Simulation summary

With PBEsol, we obtain for GaYSc₂N₄ (C2/m) (cell parameters taken from Sc₂InGaN₄) (remark: without LO-TO splitting) a highest-frequency Γ mode without LO–TO splitting of 670 1/cm.
Calculations on Zr3O3N2 (Cmc21) with r2SCAN (remark: without LO-TO splitting) yield a highest-frequency Γ mode without LO–TO splitting of 797 1/cm.
With r2SCAN+rVV10, we obtain for Li2CaGe2Te4 (R-3m) (remark: without LO-TO splitting) a highest-frequency Γ mode without LO–TO splitting of 320 1/cm.
Calculations on WTi (P2₁/m) with r2SCAN (remark: without LO-TO splitting) yield a highest-frequency Γ mode without LO–TO splitting of 266 1/cm.